crystal; symmetry; system; method; remark; result
O6 Rh1 Sb1 Sr2; P2_1/c, monoclinic; substitutional Ni on the Rh site (NiRh), in the growth that favours it most; r2SCAN with HSE06 band edges; further charges may be stable; ΔE_f(q = -1) with the Fermi energy at the VBM 0.79 eV
Ge2 Mn1 Te4; R-3m, rhombohedral; -; r2SCAN+rVV10; -; "d ln μ/d ln V of the magnetic moment μ 0.25; inverse volume compressibility 32.8 GPa"